Computed values

## SrCaH4 in Pnma
r²SCAN + spin-orbit coupling results
valence-band spin splitting: 0.00 meV
valence-band spin-splitting coefficient α: 0.00 eV Å
CB spin splitting: 0.00 meV
k-linear conduction-band spin-splitting coefficient: 0.00 eV Å

## SbF3 in Cmcm
PBEsol results
mean clamped-ion dielectric constant: 3.442
directionally averaged long-wavelength refractive index: 1.855
lab value: SbF3 (Ama2): refractive index = 1.667 (at 589 nm, greatest principal value)

## Mn$_{2}$Si in C2/m, #12
r2SCAN results
density ρ: 5.98 g/cm3
formation energy ΔE$_{cp}$ relative to the most competing phases: 40 meV per atom
cohesive energy per atom: 4.02 eV atom⁻¹
total DOS at the Fermi energy: 0.43 per eV per atom
lab value: Mn2Si (phase not stated): density = 6.2 g/cm³ (288 K)

## BaCdSe$_{2}$ in Pnma, #62
Meep, on r²SCAN+rVV10 with the gap of HSE06 results
flat-lens zone efficiency at λ = 633 nm: 67 %

## YW$_{3}$B$_{4}$ in Pmm2, #25
r2SCAN results
enthalpy of formation: -0.39 eV atom⁻¹

## TaCoRhPd in Pmmm, #47
r2SCAN results
Fermi-level density of states: 0.36 per eV per atom

## anhydrite (calcium sulfate), electron transport
r²SCAN + spin-orbit coupling results
thermopower at 600 K for a doping level of 1e+18 cm⁻³: -501 uV/K
thermopower at 600 K for a doping level of 1e+19 cm⁻³: -305 uV/K
thermopower at 600 K for a doping level of 1e+20 cm⁻³: -130 uV/K

## Y2Co2Ga in Cmmm, (100) surface, 7.4 Å film
HSE06 results
mean density of states in a window of roughly ±0.2 eV centred on E$_{F}$: 0.431 states/eV per atom
spin polarization near E$_{F}$: 17.09 %
largest atomic spin magnetic moment: 1.724 Bohr magnetons

## Cd5SeS4 in R3m, interstitial H, in the growth that favours it most
r²SCAN+rVV10 with HSE06 band edges results
ΔH$_{f}$ (E$_{F}$ = E$_{VBM}$ + E$_{g}$/2): 1.36 eV

## YAu4Ga in P2/m
r2SCAN results
enthalpy of formation: -0.47 eV atom⁻¹

## Y$_{3}$CoAl$_{3}$Ge$_{2}$ in P-62m, #189
r2SCAN results
elastic constant C$_{11}$: 170 GPa
elastic constant C$_{12}$: 47.7 GPa
elastic constant C$_{13}$: 61.4 GPa
elastic constant C$_{33}$: 195 GPa
elastic constant C$_{44}$: 101 GPa

## Nb$_{2}$BSe in P6$_{3}$/mmc, #194
PBEsol results
magnetic moment: 0.00 Bohr magnetons per atom

## Sr$_{3}$Ga$_{2}$P$_{4}$ in C2/c, #15, La incorporated on the Sr sublattice, 4e site at (0, 0.1, 0.25), most favorable growth conditions for the defect
r²SCAN with HSE06 band edges results
ΔH$_{f}$ (E$_{F}$ = E$_{VBM}$ + E$_{g}$/2): 0.56 eV

## MoPO₅ in C2/c, at 8 GPa
PBEsol+DMFT results
largest screened d-shell local moment in the paramagnetic phase: 0.762 Bohr magnetons
max. d-shell μ$_{inst}$: 1.674 Bohr magnetons
mass enhancement m*/m: 1.929

## YCoF$_{5}$ in C2/c, #15
r²SCAN+U results
remark: without LO-TO splitting
highest-frequency Γ mode without LO–TO splitting: 550 cm⁻¹

## K$_{4}$MgF$_{6}$ in R-3c, #167
HSE06 results
calculated direct band gap: 8.47 eV

## RhPd2In3 in P4/mmm
r2SCAN results
In 5p electron count per atom (filled states): 2.0
occupied In 5p band center relative to the Fermi level: -4.04 eV

## Ba$_{6}$Sr$_{8}$Ni in R-3, #148
r2SCAN results
Sr–Ni nearest-neighbor distance: 2.99 Å
Sr–Sr nearest-neighbor distance: 4.23 Å
Ba–Sr nearest-neighbor distance: 4.36 Å

## K$_{2}$SnI$_{4}$ in Cmmm, #65
r²SCAN+rVV10 results
enthalpy of formation: -1.17 eV atom⁻¹

## ordered Mg$_{0.75}$Zn$_{0.25}$Zr$_{3}$ in P4/mmm, #123
r2SCAN results
enthalpy of formation: 0.01 eV atom⁻¹

## P2/c GdTaO4(11-1) on P212121 Rb2S5(001)
r²SCAN+rVV10 results
work of separation (WoS): 0.47 J m⁻²
minimum interfacial distance: 2.86 Å
interface dipole (ID): 0.78 eV

## ordered Sr$_{0.2}$Ca$_{0.8}$Te in I4/mmm, #139
r²SCAN + spin-orbit coupling results
σ/τ (undoped, 900 K): 0.00024 ×10¹⁸ per Ω m s

## ZnBe$_{3}$O$_{4}$ in I-42m, #121
r2SCAN results
remark: signs depend on the cell's orientation
piezoelectric charge constant (d$_{14}$): -1.6 pC/N
piezoelectric charge constant (d$_{36}$): -1.9 pC/N

## cubic Mo(100) grown on rhombohedral BaNiF$_{6}$(10-10)
r²SCAN+rVV10 results
minimum interfacial distance: 2.04 Å
interface dipole (ID): -3.15 eV